First-principles data

We ran GGA-PBEsol on cubic BaO (F-43m) and found that its average linear thermal expansion coefficient at 300 K is 4.033 ppm/K, its thermodynamic Grüneisen parameter γ_th at 300 K is 0.439, its molar heat capacity at constant pressure and 300 K is 45.62 J/(mol K) and its S at 298.15 K is 68.42 J/(mol K). Measurements on BaO (Fm-3m) find a heat capacity of 47.3 J/(mol K) (298.15 K) and a standard entropy of 70.4 J/(mol K) (298 K). Measurements on BaO (cubic, Fm-3m) find a linear thermal expansion coefficient of 17.8 10⁻⁶/K. Measurements on BaO (rock salt, Fm-3m) find a Grüneisen parameter of 1.555 (280 K).

We ran r2SCAN meta-GGA on orthorhombic Sc3NiRu2 (Cmmm) and found that its E_hull is 0.0 meV/atom, its cohesive energy E_c is 5.48 eV atom⁻¹, its D(E_F) is 0.44 per eV per atom, its bare Sommerfeld coefficient is 6.24 mJ/(mol K²) and its crystallographic density D_x is 6.83 g/cm^3.

When orthorhombic PdTiO4 (Cmmm) is calculated with r2SCAN meta-GGA, the entropy of lattice vibrations at 50 K is 3.6 J/(mol K), the entropy of lattice vibrations at 100 K is 18.0 J/(mol K), the entropy of lattice vibrations at 200 K is 58.8 J/(mol K), the entropy of lattice vibrations at 298 K is 97.2 J/(mol K), the entropy of lattice vibrations at 600 K is 184.8 J/(mol K) and the entropy of lattice vibrations at 1000 K is 257.4 J/(mol K).

We ran r2SCAN+U, quasi-harmonic to first order, at constant pressure, with the electrons' part, if any on monoclinic BaV10O17 (C2/c) and found that its r2SCAN+U isobaric heat capacity at 300 K is 529 J/(mol K).